First-principles data

r²SCAN predicts that TaVGa (Cmcm, orthorhombic) has a volume of the unit cell of 364.1 Å³ and a number of atoms in the cell of 24.

r²SCAN gives α-TiPd a volume of the unit cell of 61.76 Å³ and a number of atoms in the cell of 4.